First-principles data

Within r2SCAN+rVV10, Y8PdTe4Se3 [R-3m] is found to have an energy above hull of 25 meV/atom, a cohesive energy of 5.25 eV/atom, a states at Fermi level of 0.41 per eV per atom, an unenhanced Sommerfeld coefficient of 15.5 mJ/(mol K²), a density of 6.10 g/cm³ and a formation energy with spin-orbit coupling of -1.667 eV/atom.

Within DFT (r2SCAN), CaScZn4 [Pmmm] is found to have an energy above hull of 46 meV/atom, a cohesive energy of 2.32 eV/atom, a states at Fermi level of 0.47 per eV per atom, an unenhanced Sommerfeld coefficient of 6.72 mJ/(mol K²) and a density of 5.11 g/cm³.

Ba2FePtO6 [R-3m] was studied in r2SCAN+U, where its energy above hull equals 10 meV/atom, its states at Fermi level equals 0.33 per eV per atom, its unenhanced Sommerfeld coefficient equals 7.7 mJ/(mol K²), its density equals 7.52 g/cm³ and its formation energy with spin-orbit coupling equals -2.024 eV/atom.

Within r2SCAN+rVV10, Rb3Sc2PaTe6 [C2/m] is found to have an energy above hull of 19 meV/atom, a cohesive energy of 4.08 eV/atom, a states at Fermi level of 0.64 per eV per atom, an unenhanced Sommerfeld coefficient of 18.1 mJ/(mol K²), a density of 5.30 g/cm³ and a formation energy with spin-orbit coupling of -1.334 eV/atom.